First-principles data

## CaYS2 (R-3m)
hybrid DFT (HSE06) results
density of states within about 0.2 eV of the Fermi level: 0.293 states/eV per atom
mean Fermi velocity: 7.257 10⁵ m/s

## Y8Au (P-62m)
MGGAC results
density of states within about 0.2 eV of the Fermi level: 0.848 states/eV per atom

## antiperovskite Ni3CuN
SOGGA11 results
density of states within about 0.2 eV of the Fermi level: 1.100 states/eV per atom

## Cu2Si (P-62m), (10-10)-oriented surface, 9.9 Å thin film
DFT (PBEsol) results
density of states within about 0.2 eV of the Fermi level: 0.308 states/eV per atom

## Au3CuAg2 (C2/m), uniaxial strain ε = +1.5% along [010]
rev-vdW-DF2 results
density of states within about 0.2 eV of the Fermi level: 0.269 states/eV per atom

## NbSi3C4 (P3m1)
DFT (PBEsol) results
density of states within about 0.2 eV of the Fermi level: 0.321 states/eV per atom
shear modulus (Hill average): 102.8 GPa
Young's modulus (Hill average): 265.4 GPa
elastic constant C11: 424.4 GPa
elastic constant C12: 114.9 GPa
elastic constant C13: 85.49 GPa

## NbWIr6 (P-6m2)
DFT (LDA) results
density of states within about 0.2 eV of the Fermi level: 0.448 states/eV per atom

## alpha-cobalt (P63/mmc), shear strain of +3% between the [1-100] and [0001] directions
PBEsol+SOC results
density of states within about 0.2 eV of the Fermi level: 0.872 states/eV per atom
largest spin moment on one atom: 1.582 μB
largest orbital moment on one atom, in size: 0.068 μB
experiment: unstrained Co (P63/mmc): ordered moment 1.72 μB (for Co, 0 K, neutron diffraction)

## Ba2Ca3Ag2 (C2/m), (110) surface, 8.4 Å film
rev-vdW-DF2 results
density of states within about 0.2 eV of the Fermi level: 0.905 states/eV per atom

## AuPt2Zn (P4/mmm)
DFT (LDA) results
density of states within about 0.2 eV of the Fermi level: 0.757 states/eV per atom
mean Fermi velocity: 4.202 10⁵ m/s

## MoCo8 (I4/mmm)
GAM results
remark: doubtful
density of states within about 0.2 eV of the Fermi level: 1.256 states/eV per atom
spin polarisation near the Fermi level: -55.89 %
largest spin moment on one atom: 1.557 μB

## Rh2NiAl (P4/mmm)
DFT (r2SCAN) results
density of states within about 0.2 eV of the Fermi level: 0.911 states/eV per atom
mean Fermi velocity: 2.840 10⁵ m/s

## Hf3Se4 (C2/m), (010) surface, 8.9 Å film
DFT (PBEsol) results
density of states within about 0.2 eV of the Fermi level: 0.597 states/eV per atom

## VSnS2Te2 (P3m1)
DFT (LDA) results
density of states within about 0.2 eV of the Fermi level: 0.499 states/eV per atom
spin polarisation near the Fermi level: -1.48 %
largest spin moment on one atom: 0.312 μB

## Ti2InN MAX phase, (10-10)-oriented surface, 7.9 Å thin film
HISS results
density of states within about 0.2 eV of the Fermi level: 0.498 states/eV per atom

## BaPd2Sb (R-3m)
BEEF-vdW results
density of states within about 0.2 eV of the Fermi level: 0.541 states/eV per atom
mean Fermi velocity: 4.955 10⁵ m/s

## YScSb (P4/nmm), (100)-oriented surface, 10.7 Å thin film
DFT (r2SCAN) results
density of states within about 0.2 eV of the Fermi level: 1.084 states/eV per atom

## infinite-layer SrCuO2 (P4/mmm)
optB88-vdW results
density of states within about 0.2 eV of the Fermi level: 0.186 states/eV per atom
mean Fermi velocity: 6.559 10⁵ m/s

## Lu4SbSe3 (I4/mmm)
HSEsol results
density of states within about 0.2 eV of the Fermi level: 0.349 states/eV per atom

## Rh4Ir (R-3m)
HSEsol results
density of states within about 0.2 eV of the Fermi level: 0.886 states/eV per atom

## La2Sc2Sn2N (I4/mmm), on the lattice of La2Sc2Ge2N
DFT (r2SCAN) results
density of states within about 0.2 eV of the Fermi level: 0.757 states/eV per atom

## Rh3Ni (Pmmm), (110)-oriented surface, 4.3 Å thin film
HSEsol results
density of states within about 0.2 eV of the Fermi level: 0.509 states/eV per atom
spin polarisation near the Fermi level: -47.35 %
largest spin moment on one atom: 1.339 μB

## Mo2H (C2/m), on the lattice of V2H
N12 results
density of states within about 0.2 eV of the Fermi level: 0.702 states/eV per atom
mean Fermi velocity: 5.141 10⁵ m/s

## GaB2As2Sb (Imm2), biaxial ε_∥ = +0.5%, (100) plane
DFT (PBEsol) results
density of states within about 0.2 eV of the Fermi level: 0.190 states/eV per atom
energy relative to the unstrained cell: 0.675 meV/atom
mean in-plane stress, positive in tension: 1.191 GPa